DFT results

Hf2TiIn (space group I4/mmm) | r2SCAN meta-GGA | reflectance at a wavelength of 450 nm 50 % | reflectance at a wavelength of 550 nm 56 % | reflectance at a wavelength of 633 nm 57 % | reflectance at a wavelength of 650 nm 57 %